{"formula": "Sc6Ti2N7", "sg": "Fm-3m", "case": "element: Ti", "xc": "r2SCAN, harmonic, at constant volume", "harmonic heat capacity at 298 K by r2SCAN [J/(mol K)]": 286}
{"formula": "AgNb3S6", "sg": "P63/mcm", "xc": "DFT-r2SCAN", "energy above hull [meV/atom]": 0.0, "cohesive energy [eV/atom]": 5.11, "states at Fermi level [per eV per atom]": 0.59, "unenhanced Sommerfeld coefficient [mJ/(mol K²)]": 13.8, "density [g/cm³]": 4.83}
{"formula": "Ca2FeIr3Si4", "sg": "P-4m2", "xc": "DFT-r2SCAN", "energy above hull [meV/atom]": 81, "cohesive energy [eV/atom]": 5.67, "states at Fermi level [per eV per atom]": 0.53, "unenhanced Sommerfeld coefficient [mJ/(mol K²)]": 12.5, "density [g/cm³]": 8.27, "formation energy with spin-orbit coupling [eV/atom]": -0.774}
{"formula": "Sn3Se2S2", "sg": "C2/m", "xc": "r2SCAN+rVV10", "isochoric heat capacity (50 K) [J/(mol K)]": 65.1, "isochoric heat capacity (100 K) [J/(mol K)]": 118.3, "isochoric heat capacity (200 K) [J/(mol K)]": 155.4, "isochoric heat capacity (298 K) [J/(mol K)]": 165.2, "isochoric heat capacity (600 K) [J/(mol K)]": 172.2, "isochoric heat capacity (1000 K) [J/(mol K)]": 173.6}
{"formula": "YAu", "sg": "Cmcm", "xc": "DFT-r2SCAN", "vibrational entropy (50 K) [J/(mol K)]": 15.2, "vibrational entropy (100 K) [J/(mol K)]": 39.2, "vibrational entropy (200 K) [J/(mol K)]": 70.2, "vibrational entropy (298 K) [J/(mol K)]": 89.4, "vibrational entropy (600 K) [J/(mol K)]": 124.0, "vibrational entropy (1000 K) [J/(mol K)]": 149.4}
{"formula": "ordered CuIn0.5Ga0.5Se2", "sg": "I-4", "xc": "DFT-r2SCAN", "isochoric heat capacity (50 K) [J/(mol K)]": 36.4, "isochoric heat capacity (100 K) [J/(mol K)]": 68.8, "isochoric heat capacity (200 K) [J/(mol K)]": 90.0, "isochoric heat capacity (298 K) [J/(mol K)]": 95.2, "isochoric heat capacity (600 K) [J/(mol K)]": 98.4, "isochoric heat capacity (1000 K) [J/(mol K)]": 99.2}
{"formula": "CoNi4Cu", "sg": "P4/mmm", "xc": "PBEsol+DMFT", "electronic heat capacity coefficient γ [mJ/(mol K²)]": 96.24}
{"formula": "La6PtSe5", "sg": "C2/m", "xc": "r2SCAN+rVV10", "energy above hull [meV/atom]": 3, "cohesive energy [eV/atom]": 5.85, "states at Fermi level [per eV per atom]": 0.43, "unenhanced Sommerfeld coefficient [mJ/(mol K²)]": 12.2, "density [g/cm³]": 6.98, "formation energy with spin-orbit coupling [eV/atom]": -2.095}
{"formula": "Ni3Mn(PO4)4", "sg": "Pm", "xc": "r2SCAN+U", "energy above hull [meV/atom]": 101, "states at Fermi level [per eV per atom]": 0.09, "unenhanced Sommerfeld coefficient [mJ/(mol K²)]": 5.0, "density [g/cm³]": 4.00}
{"formula": "Ti3B4", "sg": "Immm", "xc": "DFT-r2SCAN", "energy above hull [meV/atom]": 0.0, "cohesive energy [eV/atom]": 6.54, "states at Fermi level [per eV per atom]": 0.30, "unenhanced Sommerfeld coefficient [mJ/(mol K²)]": 4.90, "density [g/cm³]": 4.58, "experiment": "density 4.558 g/cm³ (X-ray density)"}
{"formula": "Ni7Si", "sg": "Fm-3m", "xc": "DFT-r2SCAN", "isochoric heat capacity (50 K) [J/(mol K)]": 25.6, "isochoric heat capacity (100 K) [J/(mol K)]": 94.4, "isochoric heat capacity (200 K) [J/(mol K)]": 160.8, "isochoric heat capacity (298 K) [J/(mol K)]": 180.8, "isochoric heat capacity (600 K) [J/(mol K)]": 194.4, "isochoric heat capacity (1000 K) [J/(mol K)]": 197.6}
{"formula": "La2Ni2Si", "sg": "Immm", "xc": "DFT-r2SCAN", "energy above hull [meV/atom]": 48, "cohesive energy [eV/atom]": 4.90, "states at Fermi level [per eV per atom]": 0.61, "unenhanced Sommerfeld coefficient [mJ/(mol K²)]": 7.15, "density [g/cm³]": 7.03}
{"formula": "Bi2Ta3Se6", "sg": "P63/mcm", "xc": "r2SCAN+rVV10", "energy above hull [meV/atom]": 25, "cohesive energy [eV/atom]": 4.95, "states at Fermi level [per eV per atom]": 0.35, "unenhanced Sommerfeld coefficient [mJ/(mol K²)]": 9.0, "density [g/cm³]": 8.62, "formation energy with spin-orbit coupling [eV/atom]": -0.754}
{"formula": "NiSi2P3", "sg": "Imm2", "xc": "DFT-r2SCAN", "vibrational entropy (50 K) [J/(mol K)]": 6.6, "vibrational entropy (100 K) [J/(mol K)]": 28.8, "vibrational entropy (200 K) [J/(mol K)]": 79.8, "vibrational entropy (298 K) [J/(mol K)]": 124.2, "vibrational entropy (600 K) [J/(mol K)]": 217.8, "vibrational entropy (1000 K) [J/(mol K)]": 291.6}
{"formula": "V5Mo2Rh", "sg": "I4/mmm", "xc": "DFT-r2SCAN", "energy above hull [meV/atom]": 10, "cohesive energy [eV/atom]": 5.25, "states at Fermi level [per eV per atom]": 0.54, "unenhanced Sommerfeld coefficient [mJ/(mol K²)]": 10.16, "density [g/cm³]": 8.29}
{"formula": "YZrMo4", "sg": "F-43m", "xc": "DFT-r2SCAN", "energy above hull [meV/atom]": 94, "cohesive energy [eV/atom]": 5.36, "states at Fermi level [per eV per atom]": 0.73, "unenhanced Sommerfeld coefficient [mJ/(mol K²)]": 10.32, "density [g/cm³]": 8.24}
{"formula": "NbCoNiAl", "sg": "F-43m", "case": "at 4.5 GPa", "xc": "PBEsol+DMFT", "electronic heat capacity coefficient γ [mJ/(mol K²)]": 17.480}
{"formula": "La2Cu2O5", "sg": "C2/m", "xc": "PBEsol+DMFT", "remark": "doubtful: the run may have ended in a false, metastable or unconverged electronic or spin state", "electronic heat capacity coefficient γ [mJ/(mol K²)]": 20.430}
{"formula": "Tl5Se2I", "sg": "I4/mcm", "xc": "r2SCAN+rVV10", "vibrational entropy (50 K) [J/(mol K)]": 144.0, "vibrational entropy (100 K) [J/(mol K)]": 263.2, "vibrational entropy (200 K) [J/(mol K)]": 396.0, "vibrational entropy (298 K) [J/(mol K)]": 475.2, "vibrational entropy (600 K) [J/(mol K)]": 613.6, "vibrational entropy (1000 K) [J/(mol K)]": 716.0, "experiment": "standard entropy 449 J/(mol K) (298 K, EMF)"}
{"formula": "RuO(PO4)", "sg": "C2/c", "xc": "DFT-r2SCAN", "vibrational entropy (50 K) [J/(mol K)]": 5.6, "vibrational entropy (100 K) [J/(mol K)]": 22.4, "vibrational entropy (200 K) [J/(mol K)]": 65.8, "vibrational entropy (298 K) [J/(mol K)]": 105.7, "vibrational entropy (600 K) [J/(mol K)]": 200.2, "vibrational entropy (1000 K) [J/(mol K)]": 281.4}
{"formula": "NiPdTe2", "sg": "P-1", "xc": "DFT-r2SCAN", "energy above hull [meV/atom]": 105, "cohesive energy [eV/atom]": 3.51, "states at Fermi level [per eV per atom]": 0.47, "unenhanced Sommerfeld coefficient [mJ/(mol K²)]": 4.44, "density [g/cm³]": 7.86, "formation energy with spin-orbit coupling [eV/atom]": -0.182}
{"formula": "Ba2GeIr3O12", "sg": "R-3m", "xc": "DFT-r2SCAN", "energy above hull [meV/atom]": 74, "cohesive energy [eV/atom]": 5.03, "states at Fermi level [per eV per atom]": 0.09, "unenhanced Sommerfeld coefficient [mJ/(mol K²)]": 4.0, "density [g/cm³]": 7.62, "formation energy with spin-orbit coupling [eV/atom]": -1.521}
{"formula": "Ti5Te6", "sg": "P-3m1", "xc": "r2SCAN+DMFT at 600 K with a fixed double counting", "magnetic ions' share of the states at the poorer edge of the gap by DMFT, taken as 0 if there is no gap or a wide band sets it [%]": 0.00, "electronic heat capacity coefficient by DMFT [mJ/(mol K²)]": 45}
{"formula": "Mo2PtS6", "sg": "P-3m1", "case": "on the lattice of Zr2PtS6", "xc": "PBEsol+DMFT", "electronic heat capacity coefficient γ [mJ/(mol K²)]": 24.174}